First-principles data

When the carbon-vacancy pair (CAl–VAl) in alpha-Al₂O₃ in R3̄c, #167 is calculated with PBE0 (remark: C_Al–v_Al(-3) may not be converged), the transition level ε(3−/2−) measured from the VBM is 6.57 eV.